Computed values

Crystal & Space group & Theory & Remark & Magnetic moment [μB/formula unit] \\
\hline
CaYFe2O5 & P4/mmm & HSE06 hybrid DFT & another spin order may be lower & 9.0 \\